Computed values

Task: estimate the r2SCAN with HSE06 band edges result for nitrogen incorporated on the oxygen sublattice (N_O) in gurimite (barium orthovanadate) (Wyckoff 6c, x = 0, y = 0, z = 0.33) (remark: further charges may be stable).
Answer: ZPL position for electron capture by a center of charge 0 3.04 eV, lattice relaxation energy for electron capture by the 0 charge state 1.21 eV, mean phonon energy E_ph for capture of an electron by the 0 charge state 66 meV, classical barrier height E_b for radiationless electron capture at defect charge 0 0.69 eV, free-to-bound emission peak (radiative electron capture, initial q = 0) 1.83 eV and full width at half maximum of the emission band at 300 K for electron capture at charge 0 0.72 eV